Computed values

PBEsol+DMFT predicts that the (010) surface of MgRuGa2 (P21/c) (3.7 Å film) has an electronic heat capacity coefficient γ of 6.492 mJ/(mol K²).